Simulation summary

Calculations on SrPtGe2Si (I4mm) with SevenNet-0 (machine-learned potential) yield a Voigt–Reuss–Hill shear modulus of 17.01 GPa, a Hill Young's modulus EH of 47.96 GPa, a second-order elastic constant C11 of 101.0 GPa, a second-order elastic constant C12 of 76.35 GPa, a second-order elastic constant C13 of 80.88 GPa and a second-order elastic constant C33 of 121.8 GPa.
With r²SCAN+rVV10, we obtain for K₂AgNpCl₈ (P2/m) an E above hull of 79 meV atom⁻¹, a cohesive energy of the solid of 3.50 eV atom⁻¹, a ρ of 3.26 g/cm^3 and a DFT+SOC formation energy of -1.795 eV atom⁻¹.
With DFT-r2SCAN, we obtain for PuS (R-3m) a hyperbolic window width of 0.00 eV and an average interband contribution to Im(ε) in the 800–2500 nm range of 28.
Calculations on MnVO4 (Cmcm) with DFT-r2SCAN yield a maximum local moment m_max of 3.16 μ_B, a μ0M of 0.00 T and an energy gain of the FM state over the most stable alternative spin configuration of -15 meV per magnetic atom.
With DFT-r2SCAN, we obtain for LiAgPtF₆ (P-31c) a mh* (ab plane) of 6.3 m_0 and a hole mass parallel to the c-axis of 2.9 m_0.
With AM05, we obtain for NaCl-type TbN a second-order elastic constant C33 of 358 GPa, a second-order elastic constant C44 of 120 GPa and a second-order elastic constant C66 of 120 GPa.
With r²SCAN+rVV10, we obtain for KTbGeS₄ (P2₁) (absolute temperature 300 K) a frequency at 50% cumulative lattice thermal conductivity of 33 cm^-1 and a frequency at 90% cumulative lattice thermal conductivity of 92 cm^-1.
With DFT-PBEsol, we obtain for Ag₃Al₅ (Cmm2) a min. optical phonon freq. at Γ (imag. as negative) of 63.73 cm^-1, an electron-phonon interaction constant lambda of 0.426 and an electron mean free path λ (300 K) of 11.36 nm.